Experimentally, FeSi2 (Cmce) has a thermal conductivity of 12 W/(m K) (thermoelectric material) and a thermal conductivity of 4 W/(m K) (300 K). According to HSE06, FeSi2 [Cmce] has an aa component of the lattice thermal conductivity tensor at 300 K (phonon Boltzmann equation, DFT-HSE06) of 28.44 W/(m·K), a b-axis lattice thermal conductivity at 300 K (HSE06, phonon BTE) of 29.84 W/(m·K), a HSE06 lattice thermal conductivity κ_lat in the c direction at 300 K from the phonon Boltzmann equation of 28.82 W/(m·K), a κ-weighted median phonon MFP (HSE06, BTE, 300 K) of 57.2 nm, an average isotopically pure lattice thermal conductivity at 300 K (BTE, HSE06) of 30.00 W/(m·K) and a τ_4ph⁻¹/τ_tot⁻¹ for heat-carrying phonons at T = 300 K (HSE06, Boltzmann equation) of 2.7 %. According to HSE06, MgCd₂ZnSe₄ [I4̄] has an aa component of the lattice thermal conductivity tensor at 300 K (phonon Boltzmann equation, DFT-HSE06) of 6.28 W/(m·K), a b-axis lattice thermal conductivity at 300 K (HSE06, phonon BTE) of 6.28 W/(m·K), a HSE06 lattice thermal conductivity κ_lat in the c direction at 300 K from the phonon Boltzmann equation of 5.65 W/(m·K), a κ-weighted median phonon MFP (HSE06, BTE, 300 K) of 163.4 nm, an average isotopically pure lattice thermal conductivity at 300 K (BTE, HSE06) of 6.21 W/(m·K) and a τ_4ph⁻¹/τ_tot⁻¹ for heat-carrying phonons at T = 300 K (HSE06, Boltzmann equation) of 15.8 %.